Ni2FeSe4 in C2/m | DFT (r2SCAN) | volume of the conventional unit cell (Z = 2): 250.0 Å³
LiAg3H4F8 in R-3m | DFT-PBEsol | volume of the conventional unit cell (hexagonal axes): 593.4 Å³ | number of formula units Z: 3
VFe2Ni5 in I4/mmm | DFT (r2SCAN) (remark: doubtful) | volume of the conventional unit cell: 178.7 Å³ | number of atoms in the cell: 16 | volume per atom: 11.17 Å³
La3PbO in Pm-3m | DFT-PBEsol | volume of the conventional unit cell (5 atoms): 125.9 Å³
Mo2GaB in P6_3/mmc | DFT-PBEsol | volume of the conventional unit cell (Z = 2): 106.5 Å³
NaAuBi in P-6m2 | DFT (LDA) | volume of the conventional unit cell (3 atoms): 69.69 Å³
SnC3 in P-4m2 | DFT-PBEsol | volume of the conventional unit cell: 40.38 Å³ | number of formula units Z: 1
Mn3Co2 in C2/m | DFT-PBEsol | volume of the conventional unit cell: 101.0 Å³ | number of atoms in the cell: 10
PtAu2 in I4/mmm | SevenNet-l3i5 (machine-learned potential) | volume of the conventional unit cell: 103.7 Å³ | number of atoms in the cell: 6 | volume per atom: 17.28 Å³
ordered CdS0.5Te0.5 in R3m | TPSS | volume of the conventional unit cell (hexagonal axes): 370.4 Å³ | number of atoms in the cell: 12 | volume per atom: 30.87 Å³
Co3Te8 in R-3 | DFT (r2SCAN) | volume of the conventional unit cell (hexagonal axes): 775.5 Å³ | number of atoms in the cell: 33
CaNiC2 in Amm2 | DFT (r2SCAN) | volume of the conventional unit cell (8 atoms): 99.57 Å³
ordered BiI0.5Br0.5 in C2/m | r2SCAN+rVV10 | volume of the conventional unit cell (16 atoms): 606.7 Å³ | volume per atom: 37.92 Å³
Ti5S4 in I4/m | DFT (r2SCAN) | volume of the conventional unit cell: 296.1 Å³ | number of formula units Z: 2 | volume per atom: 16.45 Å³
ordered Rb0.5Li2.5Sb in R-3m | DFT (r2SCAN) | volume of the conventional unit cell (hexagonal axes, 24 atoms): 556.3 Å³
BaO6Br2 in C2/c | AM05 | volume of the conventional unit cell: 618.4 Å³ | number of atoms in the cell: 36
Th2Rh9B6 in P6/mmm | DFT (r2SCAN) | volume of the conventional unit cell (Z = 1): 234.3 Å³
WRu3 in Pm-3m | DFT (r2SCAN) | volume of the conventional unit cell (Z = 1): 56.32 Å³ | volume per atom: 14.08 Å³
Nb2AuC in R-3m | hybrid DFT (HSE06) | volume of the conventional unit cell (hexagonal axes): 178.3 Å³ | number of atoms in the cell: 12 | volume per atom: 14.85 Å³
K2PdSe2 in Cmc2_1 | r2SCAN+rVV10 | volume of the conventional unit cell (20 atoms): 545.4 Å³
MoSi2-type Zr2Pd | EAM (force field) | volume of the conventional unit cell (Z = 2): 126.0 Å³
Heusler ScAu2Al | DFT (r2SCAN) | volume of the conventional unit cell (Z = 4): 280.9 Å³
TiRhGe in P6_3/mmc | DFT (r2SCAN) | volume of the conventional unit cell: 87.71 Å³ | number of formula units Z: 2
Al5Ga3P6Sb2 in Cm | DFT-PBEsol | volume of the conventional unit cell (32 atoms): 712.5 Å³ | volume per atom: 22.27 Å³
β-cobalt aluminide | LAK | volume of the conventional unit cell (2 atoms): 23.09 Å³ | volume per atom: 11.55 Å³
Ga2S2Te in I4_1md | SevenNet-0 (machine-learned potential) | volume of the conventional unit cell: 542.3 Å³ | number of formula units Z: 4
AcCdInO4 in Pmc2_1 | DFT (r2SCAN) | volume of the conventional unit cell: 205.9 Å³ | number of formula units Z: 2 | volume per atom: 14.71 Å³
copper(I) tetrabromoaluminate in I-4 | PET-OMAD-S (machine-learned potential) | volume of the conventional unit cell (12 atoms): 342.9 Å³ | volume per atom: 28.57 Å³
MgZnO2 in R-3m | DFT-PBE | volume of the conventional unit cell (hexagonal axes): 118.7 Å³ | number of formula units Z: 3
RbAgSiCl6 in P312 | PBEsol+D3(BJ) | volume of the conventional unit cell: 243.4 Å³ | number of atoms in the cell: 9
tetragonal silicon disulfide | PBE+D3(BJ) | volume of the conventional unit cell: 254.2 Å³ | number of formula units Z: 4
CdSn2S3 in Imm2 | r2SCAN+rVV10 | volume of the conventional unit cell: 300.7 Å³ | number of formula units Z: 2